Simulation summary

YAl3C3 [Pbca]
functional: r2SCAN meta-GGA
unit cell volume (56 atoms): 700.6 Å³

Ru$_{4}$ZrTi$_{3}$ [Pmmm, no. 47]
functional: DFT (PBEsol)
unit cell volume: 118.7 Å³
number of formula units Z: 1

ReW$_{3}$TaHf [R3m, no. 160]
functional: DFT (PBEsol)
conventional cell volume (hexagonal axes, Z = 3): 309.6 Å³

Mo$_{2}$Hg$_{2}$O$_{7}$ [P-1, no. 2]
functional: DFT (PBEsol)
cell volume: 200.0 Å³
number of formula units Z: 1

Hg2Zn2Se3S [C2]
functional: Stillinger-Weber (force field)
unit cell volume: 393.3 Å³
number of atoms in the cell: 16

TaO$_{2}$ (tantalum dioxide) [I4$_{1}$/a, no. 88]
functional: r2SCAN meta-GGA
cell volume: 1124 Å³
number of atoms in the cell: 96

AlPd$_{2}$ [Pnma, no. 62]
functional: r²SCAN+rVV10
volume of the conventional unit cell (12 atoms): 170.3 Å³

Sn$_{3}$AsTe$_{2}$ [I4/mmm, no. 139]
functional: r2SCAN meta-GGA
volume of the unit cell: 351.7 Å³
number of atoms in the cell: 12
volume per atom: 29.31 Å³